CdP₂ (Pna2₁, orthorhombic) by GGA-PBEsol -> unit cell volume 274.4 Å³, number of formula units Z 4, volume per atom 22.87 Å³
MnPt₂ (Immm, orthorhombic) by MACE-MPA-0 (machine-learned potential) (remark: not the ground state) -> unit cell volume (6 atoms) 90.71 Å³
La₂Ni₃Zn₅ (P-4m2, tetragonal) by r²SCAN -> unit cell volume 176.0 Å³, number of formula units Z 1
phenakite-type LiZnPO₄ by r²SCAN+rVV10 -> unit cell volume (hexagonal axes, 126 atoms) 1450 Å³
Li2MgSiTe2Se2 (Pc) by r²SCAN -> unit cell volume 434.2 Å³, number of formula units Z 2
Ca2TeS (P63/mmc) by r²SCAN+rVV10 -> unit cell volume 217.8 Å³, number of formula units Z 2
BaWO₄ (I4₁/amd, tetragonal) by GGA-PBE -> unit cell volume (Z = 4) 475.0 Å³, volume per atom 19.79 Å³
BeGa₂S₄ (I-42m, tetragonal) by GGA-PBEsol -> unit cell volume (Z = 2) 263.8 Å³
Cs₃GeSe₃ (C2/c, monoclinic) by r²SCAN+rVV10 -> unit cell volume 2062 Å³, number of atoms in the cell 56, volume per atom 36.82 Å³
CuGe2As3 (Cc) by GGA-PBEsol -> unit cell volume (24 atoms) 523.7 Å³, volume per atom 21.82 Å³
Ba₂Pt₂Al (Immm, orthorhombic) by r²SCAN -> unit cell volume 267.4 Å³, number of atoms in the cell 10
NaAg₃ZrTe₄ (P-43m, cubic) by MACE-MPA-0+D3(BJ) (machine-learned potential) -> unit cell volume (9 atoms) 282.1 Å³, volume per atom 31.34 Å³